orthorhombic Zn₂PSb₃ [No. 36] by PET-OMAD-S (machine-learned potential) -> unit cell volume (24 atoms) 642.7 Å³
tetragonal Co₂CaB₂N [No. 139] by HSE06 (remark: doubtful: the cell isn't fully relaxed) -> unit cell volume (12 atoms) 131.0 Å³
CdSnAs2 [Ama2] by r²SCAN -> unit cell volume 913.4 Å³, number of formula units Z 8
monoclinic Cr₂TlNaO₄ [No. 12] by GGA-PBE -> unit cell volume (64 atoms) 795.5 Å³, volume per atom 12.43 Å³
tetragonal Pt₃Pd [No. 123] by GGA-PBEsol -> unit cell volume (4 atoms) 59.39 Å³
tetragonal zirconium diantimonide (ZrSb₂) [No. 140] by r²SCAN -> unit cell volume (Z = 4) 293.3 Å³
rhombohedral Rh₃Ti [No. 166] by MS-PBEl -> unit cell volume (hexagonal axes) 167.5 Å³, number of atoms in the cell 12
monoclinic WSTe [No. 6] by MACE-MPA-0+D3(BJ) (machine-learned potential) -> unit cell volume (Z = 2) 123.9 Å³
monoclinic Ga₂InAlO₆ [No. 8] by MACE-MPA-0 (machine-learned potential) -> unit cell volume 229.8 Å³, number of atoms in the cell 20, volume per atom 11.49 Å³
monoclinic WCa₂O₅ [No. 4] by r2SCAN+U -> unit cell volume 414.1 Å³, number of atoms in the cell 32, volume per atom 12.94 Å³
tetragonal Ag₂Au₄YLa₅ [No. 107] by HSE06 -> unit cell volume 644.2 Å³, number of formula units Z 2
orthorhombic Ga₂IrCoMn₄ [No. 31] by r²SCAN -> unit cell volume (16 atoms) 217.4 Å³